First-principles data

Bi4SeS5 in C2/m, No. 12 was studied in r²SCAN+rVV10, where its volume of the unit cell (20 atoms) equals 561.8 Å³.

Within r²SCAN+rVV10, HgB2S4 in I-4 is found to have a unit cell volume (14 atoms) of 239.0 Å³.

TaTi4W5 in P4/mmm, No. 123 was studied in SevenNet-0 (machine-learned potential), where its volume of the conventional unit cell equals 160.2 Å³, its number of atoms in the cell equals 10 and its volume per atom equals 16.02 Å³.

VNb5N6 in P-62m was studied in HSE06, where its unit cell volume equals 121.5 Å³ and its number of formula units Z equals 1.